Calculated properties

Q: What does PET-OMAD-S+D3(BJ) (machine-learned potential) give for rhombohedral LiLaNCl (space group R3m)?
A: The unit cell volume (hexagonal axes) is 228.7 Å³ and the number of formula units Z is 3.

Q: What does GGA-PBEsol give for orthorhombic Ge3Si7 (space group Imm2)?
A: The volume of the conventional unit cell is 417.9 Å³, the number of atoms in the cell is 20 and the volume per atom is 20.90 Å³.

Task: estimate the r2SCAN-L result for hexagonal K3SmGa3B12S12I (space group P6_322).
Answer: unit cell volume 1343 Å³, number of formula units Z 2 and volume per atom 20.99 Å³

Task: estimate the DFT-LDA result for Mo (space group Im-3m).
Answer: volume of the unit cell (2 atoms) 30.25 Å³ and volume per atom 15.12 Å³